DFT (r2SCAN) gives Mo1 Nb5 Ru2 (space group I4/mmm) a bulk modulus B of 228 GPa. DFT (r2SCAN) gives Ca1 O4 Rh1 (space group Pbcn) a formation energy per atom of -1.48 eV atom⁻¹. DFT (r2SCAN) predicts that Mn1 N1 Ni2 Pd1 (space group P4/mmm) has an abs(CQ) for Ni of 11.5 MHz, a Ni NQR frequency ν_NQR (highest line) of 6.03 MHz, an EFG Vzz (N) of -1.59 ×10²¹ V/m², a quadrupole asymmetry parameter for nitrogen of 0.00, an abs(CQ) for N of 0.787 MHz and a N NQR frequency ν_NQR (highest line) of 0.590 MHz. DFT (r2SCAN) predicts that Cr1 Ga1 Se3 (space group Pnma) (at a temperature of 600 K) has a Λ_median of heat-carrying phonons of 44 nm, a median vg (heat carriers) of 1.9 km/s and a median relaxation time τ of the heat carriers of 22 ps. DFT (r2SCAN) predicts that CaNiAsH2 (space group P63/mmc) has an occupation n_1s per H atom of 1.3 and a band center ε_1s − EF of occupied H states of -5.17 eV. DFT (r2SCAN) predicts that the (112) Ce1 Ge7 O16 surface (space group C2) (remark: perhaps lowered by a distortion) has a surface energy of 0.65 J/m². MACE-MPA-0 (machine-learned potential) gives B2 Ba1 Ga2 O7 (space group R32) a formation energy per atom of -2.49 eV atom⁻¹. r²SCAN+rVV10 gives Ho2 Rb3 Se6 Tb1 (space group C2/m) an a-axis hole mass mh,a of 0.51 m_e, a hole eff. mass (b direction) of 0.51 m_e and a hole effective mass mh* normal to the (001) plane of 3.5 m_e. r²SCAN+SOC predicts that Al1 Ir1 Zn2 (space group I-4m2) has a formation energy per atom of -0.42 eV atom⁻¹. DFT (r2SCAN) gives I1 Li1 O6 Sr2 (space group C2/m) a band gap Eg neglecting spin-orbit coupling (r2SCAN) of 3.44 eV. DFT (r2SCAN) predicts that Ga1 Nb1 Rh1 (space group P6_3/mmc) has an EFG Vzz (Ga) of 2.76 ×10²¹ V/m², a quadrupole asymmetry parameter for gallium of 0.00, an abs(CQ) for Ga of 11.4 MHz and a Ga NQR frequency ν_NQR (highest line) of 5.72 MHz. DFT (r2SCAN) predicts that Hf3Pt12Au (space group P4/mmm) has an occupation n_5d per Hf atom of 2.9, a band center ε_5d − EF of occupied Hf states of -3.92 eV, an occupation n_5d per Pt atom of 9.0, a band center ε_5d − EF of occupied Pt states of -3.51 eV, an occupation n_5d per Au atom of 9.7 and a band center ε_5d − EF of occupied Au states of -4.20 eV.